{"formula": "ordered CsBa0.5Ca0.5Cl3", "sg": "Fm-3m", "xc": "r²SCAN0", "energy of formation [eV/atom]": -2.65}
{"formula": "VWSi", "sg": "F-43m", "xc": "PBE", "remark": "doubtful: it includes the strain energy of another functional's geometry", "energy of formation [eV/atom]": 0.56}